Simulation summary

According to r2SCAN, orthorhombic copper(II) niobate (#60) (T = 600 K) has a κ_L along a of 2.2 W/m-K, a lattice thermal conductivity along the b axis of 2.9 W/m-K and a LTC along the c-axis of 2.9 W/m-K.